{"formula": "monoclinic RbHgCl3", "sg": "C2/m", "xc": "r2SCAN+rVV10", "magnetic moment [μB/formula unit]": 0.00}
{"formula": "cubic Au4Al", "sg": "P2_13", "xc": "r²SCAN", "magnetic moment [μB/formula unit]": 0.00}
{"formula": "rhombohedral Mg2Pd5Ga3", "sg": "R-3m", "xc": "GGA-PBEsol", "magnetic moment [μB/formula unit]": 0.00}
{"formula": "orthorhombic NbBC", "sg": "Cmcm", "xc": "r²SCAN", "magnetic moment [μB/formula unit]": 0.00}
{"formula": "tetragonal KAg2VO4", "sg": "I4/mcm", "xc": "r2SCAN+rVV10", "magnetic moment [μB/formula unit]": 0.00}
{"formula": "tetragonal RuOsGa2Al2", "sg": "P4mm", "xc": "r²SCAN", "magnetic moment [μB/formula unit]": 0.00}
{"formula": "ScNiSi", "sg": "P-62m", "xc": "r²SCAN", "magnetic moment [μB/formula unit]": 0.00}
{"formula": "Ag16In15OsTe24Se8", "sg": "P1", "xc": "r2SCAN+rVV10", "remark": "the magnetic order is undecided", "magnetic moment [μB/formula unit]": 1.00}
{"formula": "B11 ZrAg", "xc": "GGA-PBE", "magnetic moment [μB/formula unit]": 0.00}
{"formula": "orthorhombic Nb3C7", "sg": "Pmmm", "xc": "GGA-PBE", "magnetic moment [μB/formula unit]": 0.00}
{"formula": "GeI4", "sg": "I-43m", "xc": "r2SCAN+rVV10", "magnetic moment [μB/formula unit]": 0.00}
{"formula": "FrDy2AlO5", "sg": "R32", "xc": "r²SCAN", "remark": "4f moments left out", "magnetic moment [μB/formula unit]": 0.00}
{"formula": "L10 PtMn", "xc": "SCAN", "magnetic moment [μB/formula unit]": 0.00}
{"formula": "tetragonal Sr3FeWO7", "sg": "I4mm", "xc": "GGA-PBE", "remark": "other calculations of this phase find no net moment", "magnetic moment [μB/formula unit]": 3.81}
{"formula": "orthorhombic Gd2Ni3Ge5", "sg": "Ibam", "xc": "PBE+U", "magnetic moment [μB/formula unit]": 0.00}
{"formula": "trigonal SiSe2 (silicon(IV) selenide)", "sg": "P-3m1", "xc": "rev-vdW-DF2", "magnetic moment [μB/formula unit]": 0.00}